Crystal & Space group & Method & Remark & Energy relative to the composition-weighted average of AlCu and AlNi in their P6/mmm forms [meV/atom] \\
\hline
intermetallic Al$_{3}$CuNi$_{2}$ & Imma & DFT (LDA) & doubtful: it includes the strain energy of another functional's geometry & -10.71 \\